Simulation summary

MgNb₂N₄ (space group P3) / r2SCAN+rVV10 / cell volume V (77 atoms): 963.3 Å³
Sc₃PdGa₅ (space group P6̄2m) / PBEsol / unit cell volume: 153.1 Å³ / number of atoms in the cell: 9
PbGeSSe (space group Pm) / rev-vdW-DF2 / cell volume: 204.0 Å³ / number of atoms in the cell: 8
BaSrCaWO₆ (space group Cm) / r2SCAN-L / volume of the unit cell (20 atoms): 289.0 Å³
RbKPd4 (space group F-43m) / r²SCAN / unit cell volume: 493.7 Å³ / number of formula units Z: 4
BeZn₂As₂ (space group P4̄m2) / r²SCAN / unit cell volume: 88.20 Å³ / number of atoms in the cell: 5 / volume per atom: 17.64 Å³
RbTlHg₂Sb₂ (space group P3̄m1) / PBEsol / volume of the conventional unit cell: 198.3 Å³ / number of formula units Z: 1
SrCaHfAlO₆ (space group F4̄3m) / PET-OMat-S (machine-learned potential) / cell volume (40 atoms): 495.1 Å³
WMoPt2 (space group Pm) / PET-MAD-S 1.6 (machine-learned potential) / conventional cell volume: 122.3 Å³ / number of formula units Z: 2
zinc oxide (ZnO) (space group P4₂/mmc) / r²SCAN / cell volume V: 47.28 Å³ / number of atoms in the cell: 4 / volume per atom: 11.82 Å³
V2Fe4GeSi (space group P4/mmm) / r²SCAN / cell volume: 92.08 Å³ / number of atoms in the cell: 8
PtMn₈ (space group I4/mmm) / PBEsol / volume of the unit cell (Z = 2): 196.0 Å³
Ba2AgSbO6 (space group I4/m) / MACE-MPA-0 (machine-learned potential) / unit cell volume: 313.1 Å³ / number of atoms in the cell: 20
HfPt₂Al (space group Fm3̄m) / r²SCAN / unit cell volume (Z = 4): 264.6 Å³
In₃Al₂As₂Sb₃ (space group R3m) / PBEsol / unit cell volume (hexagonal axes): 895.8 Å³ / number of formula units Z: 3
Sr₃AlO (space group Pm3̄m) / SevenNet-l3i5 (machine-learned potential) / unit cell volume (Z = 1): 140.6 Å³